| formula | space group | method | result |
|---|---|---|---|
| WAsBr | P6_3mc | PBE+D3(BJ) | unit cell volume (6 atoms) 118.6 Å³ |
| ZrZnInAl | Pmmm | PET-MAD-S 1.6 (machine-learned potential) | volume of the conventional unit cell 73.42 Å³; number of formula units Z 1 |
| lead cadmium telluride (Pb3CdTe4) | R-3m | PET-MAD-S 1.6 (machine-learned potential) | cell volume V (hexagonal axes, Z = 3) 798.4 Å³ |
| strontium tin selenide (SrSnSe2) | R-3m | PET-MAD-S 1.6 (machine-learned potential) | conventional cell volume (hexagonal axes) 352.6 Å³; number of atoms in the cell 12 |
| tungsten iron boride (W2FeB2) | P4/mbm | r2SCAN | volume of the conventional unit cell 105.2 Å³; number of formula units Z 2 |
| Ti7C6 | P-1 | r2SCAN | unit cell volume 427.4 Å³; number of formula units Z 3 |
| intermetallic CaPt2Sn4 | Pnma | r2SCAN | cell volume V 623.3 Å³; number of formula units Z 4 |
| β-HgS | F-43m | PBE | volume of the unit cell (8 atoms) 216.1 Å³ |
| intermetallic BaNdPt4 | F-43m | PBEsol | volume of the unit cell 470.4 Å³; number of formula units Z 4 |
| Al4AsSb3 | Pmm2 | OFR2 | volume of the unit cell (8 atoms) 219.1 Å³; volume per atom 27.39 Å³ |
| hafnium palladium nickel silicide (Hf2PdNiSi4) | Pm | PBEsol | unit-cell volume (8 atoms) 121.8 Å³; volume per atom 15.22 Å³ |
| 312 MAX phase Hf3SnC2 | - | r2SCAN | unit cell volume (Z = 2) 187.9 Å³ |
| intermetallic Sc7In3 | Immm | r2SCAN | unit-cell volume 463.6 Å³; number of atoms in the cell 20 |
| θ-TaN | - | r2SCAN | unit cell volume 21.54 Å³; number of atoms in the cell 2; volume per atom 10.77 Å³ |
| zinc-blende HgTe | - | LDA | unit cell volume 271.5 Å³; number of formula units Z 4 |
| intermetallic Y3HfAl8 | P3m1 | r2SCAN | volume of the unit cell 232.6 Å³; number of formula units Z 1 |
| Ti6CN2 | P4_2/mnm | r2SCAN | volume of the unit cell 225.7 Å³; number of atoms in the cell 18 |
| brownmillerite Sr2In2O5 | Ima2 | r2SCAN+D3(BJ)+SOC | volume of the conventional unit cell 555.9 Å³; number of formula units Z 4 |
| Bi2TeO6 | Cmce | r2SCAN | volume of the conventional unit cell 482.7 Å³; number of atoms in the cell 36 |
| Ga3Al2N4P | R3m | SevenNet-l3i5 (machine-learned potential) | conventional cell volume (hexagonal axes, Z = 3) 373.9 Å³ |
| SiC | P6_3 | r2SCAN | volume of the conventional unit cell 794.2 Å³; number of atoms in the cell 76 |
| Sr2ZrAlO6 | Fm-3m | LDA | cell volume V 479.8 Å³; number of atoms in the cell 40 |
| Ga2Al3P4As | Imm2 | r2SCAN | cell volume 416.9 Å³; number of formula units Z 2 |
| KYbP2O7·2H2O | P21/c | r2SCAN | unit cell volume 797.6 Å³; number of atoms in the cell 68; volume per atom 11.73 Å³ |
| Cd2TeS | P3m1 | r2SCAN+rVV10 | unit cell volume 118.4 Å³; number of formula units Z 1 |
| lanthanum platinum bromide (LaPtBr) | P-3m1 | rev-vdW-DF2 | cell volume 178.6 Å³; number of atoms in the cell 6 |
| TaRu | Cmmm | r2SCAN | unit cell volume 125.8 Å³; number of atoms in the cell 8 |
| Sn7S2Se2Te3 | C2/m | optB88-vdW | unit-cell volume (28 atoms) 850.6 Å³; volume per atom 30.38 Å³ |
| ruthenium oxide (RuO2) | I4_1/amd | PET-MAD-S 1.6 (machine-learned potential) | unit cell volume (Z = 4) 142.4 Å³; volume per atom 11.86 Å³ |
| YSeF | P4/nmm | r2SCAN | cell volume (Z = 2) 106.3 Å³ |
| lead cadmium sulfide (Pb3CdS4) | Pmmm | r2SCAN | unit cell volume 200.6 Å³; number of formula units Z 1 |
| Si2SeS3 | P-3m1 | r2SCAN+D3(BJ) | cell volume 228.1 Å³; number of atoms in the cell 12 |